First-principles data

At the DFT (r2SCAN) level, SrSi6N8(110) (No. 44) (top layer half a plane of Sr, then N, from the bulk band edges) shows a surface electron affinity χ of 0.9 eV. At the r²SCAN + SOC level, the strontium tin selenide SrSn3Se4 (No. 6) (remark: The undoped crystal's own electrons and holes change the coefficient by 10 μV/K or more up to 10¹⁸ per cm³ at 900 K, and the second set's often at heavier doping and lower temperature too. Those values hang on the gap, and on giving electrons and holes the same relaxation time. r2SCAN usually makes a gap too narrow. HSE06 gives these bands a gap of 0.83 eV) shows an intrinsic σ/τ along the most conductive axis at 600 K of 0.0079 ×10¹⁸ per Ω m s, an intrinsic σ/τ along the most conductive axis at 900 K of 0.14 ×10¹⁸ per Ω m s, a relaxation-time-normalized conductivity at 600 K (undoped, second-highest principal value) of 0.0057 ×10¹⁸ per Ω m s, a relaxation-time-normalized conductivity at 900 K (undoped, second-highest principal value) of 0.098 ×10¹⁸ per Ω m s, an undoped electrical conductivity over relaxation time along the third principal axis at 600 K of 0.0018 ×10¹⁸ per Ω m s and an undoped electrical conductivity over relaxation time along the third principal axis at 900 K of 0.030 ×10¹⁸ per Ω m s. According to r²SCAN with HSE06 band edges, the Ir/a-HfO2 interface (remark: a learned potential made the glass; doubtful) has a φBp of 3.14 eV. According to DFT (r2SCAN), the Os/CdSe(10-10) contact has an areal energy density of the interface of 2.09 J/m2.